| crystal | functional | remark | unrelaxed work of separation [J/m²] | work function of the contact [eV] | change of vacuum level on adding the sheet [eV] |
|---|---|---|---|---|---|
| single-layer GeS contacted by V(110) | r2SCAN+rVV10 | the sheet didn't stay whole | 5.226 | 4.932 | -0.340 |